First-principles data

Compound & Symmetry & System & Method & Remark & Energy of substitution [eV] \\
\hline
trigonal GaAl$_{3}$As$_{4}$ & P3m1 & zinc atom occupying an aluminum lattice site (ZnAl) (site 2 of 3), 1 of 12 replaced & r²SCAN+rVV10 & doubtful: it includes the strain energy of another functional's geometry & 1.31 \\
shcherbinaite (vanadium pentoxide) & - & tantalum atom occupying a vanadium lattice site (Ta$_\text{V}$), 1 of 8 replaced & DFT-HSE06 & doubtful: it relaxed to a cell whose proportions differ from the given one's by over 8% & -1.28 \\
rhombohedral Ga$_{2}$Al$_{3}$As$_{2}$Sb$_{3}$ & R3m & tin atom occupying an aluminum lattice site (SnAl) (next to 3 As and 1 Sb), 1 of 12 replaced & PET-MAD-S 1.6 (machine-learned potential) & - & 0.98 \\
cubic PdCu$_{4}$Sb & F$\bar{4}$3m & platinum atom occupying a copper lattice site (PtCu), 1 of 16 replaced & DFT-HSE06 & - & -0.33 \\
orthorhombic Pd$_{2}$Al & Pnma & platinum atom occupying a palladium lattice site (PtPd) (site 2 of 2), 1 of 16 replaced & DFT-PBEsol & - & -0.14 \\
InGaN2 & Cm & C substituting for N (site 8 of 8), 1 in 16 & AM05 & doubtful: it includes the strain energy of another functional's geometry & 3.42 \\
L10 CoPt & P4/mmm & rhodium atom occupying a platinum lattice site (RhPt), 1 of 16 replaced & r²SCAN-L & doubtful: it includes the strain energy of another functional's geometry & 0.28 \\
orthorhombic NbW$_{6}$Mo & Cmmm & hafnium atom occupying a tungsten lattice site (HfW) (site 2 of 3), 1 of 24 replaced & rMS-RPBEl & doubtful: it includes the strain energy of another functional's geometry & 0.05 \\
TiAgCuAl9 & P4mm & Cd substituting for Al (next to 8 Al, 2 Cu and 2 Ti), 1 in 36 & AM05 & doubtful: it includes the strain energy of another functional's geometry & 0.44 \\
stannite Cu2CdGeSe4 & I-42m & Li substituting for Cd, 1 in 4 & MACE-MPA-0 (machine-learned potential) & - & -0.96 \\
1T-zirconium ditelluride & - & ruthenium atom occupying a zirconium lattice site (RuZr), 1 of 9 replaced & r²SCAN+rVV10 & - & 3.42 \\
FePd$_{2}$O$_{6}$ & - & nickel atom occupying a palladium lattice site (NiPd) in a sheet, 1 of 8 replaced & DFT-PBEsol & - & -0.96 \\
monoclinic Ba$_{2}$GeP$_{2}$ & P2$_{1}$/c & aluminum atom occupying a germanium lattice site (AlGe), 1 of 8 replaced & DFT-HSE06 & - & -0.15 \\
rhombohedral PtPd$_{3}$Al$_{3}$Ge & R3 & indium atom occupying a palladium lattice site (InPd), 1 of 12 replaced & DFT-PBEsol & - & 3.22 \\
orthorhombic IrCuAl$_{2}$ & Cmme & silicon atom occupying an aluminum lattice site (SiAl) (12-fold site), 1 of 24 replaced & DFT-HSE06 & - & 1.12 \\
triclinic In$_{2}$Ga$_{5}$P$_{3}$Sb$_{4}$ & P1 & zinc atom occupying a gallium lattice site (ZnGa) (site 3 of 5), 1 of 15 replaced & DFT-PBEsol & - & 0.38 \\
monoclinic In$_{5}$AlAs$_{6}$ & Pm & silicon atom occupying an indium lattice site (SiIn) (site 5 of 5), 1 of 10 replaced & DFT-r2SCAN & doubtful & 1.44 \\
cubic Rh$_{7}$Al & Fm$\bar{3}$m & copper atom occupying a rhodium lattice site (CuRh) (next to 2 Al and 10 Rh), 1 of 28 replaced & PET-OMat-S (machine-learned potential) & - & 0.35 \\
AgInSe2 & R-3m & As substituting for Ag, 1 in 13 & DFT-r2SCAN & - & 0.59 \\
tetragonal indium bismuthide & P4/nmm & hafnium atom occupying an indium lattice site (HfIn), 1 of 16 replaced & DFT-HSE06 & doubtful & 0.40 \\
triclinic TiNb$_{5}$C$_{2}$N$_{4}$ & P1 & boron atom occupying a carbon lattice site (BC) (next to 6 Nb), 1 of 8 replaced & MACE-MPA-0 (machine-learned potential) & - & -0.40 \\
monoclinic In$_{3}$Al$_{5}$P$_{6}$As$_{2}$ & Pm & mercury atom occupying an indium lattice site (HgIn) (site 2 of 3), 1 of 6 replaced & DFT-HSE06 & doubtful: it includes the strain energy of another functional's geometry & 1.94 \\
orthorhombic ZrI$_{2}$Cl & Ama2 & hafnium atom occupying a zirconium lattice site (HfZr), 1 of 8 replaced & MS-PBEl & doubtful: it includes the strain energy of another functional's geometry & 0.40 \\
HfTaNb$_{2}$S$_{8}$ & - & nitrogen atom occupying a sulfur lattice site (NS) (next to 2 Nb and 1 Ta) in a sheet, 1 of 24 replaced & rMS-RPBEl & doubtful: it includes the strain energy of another functional's geometry & 0.57 \\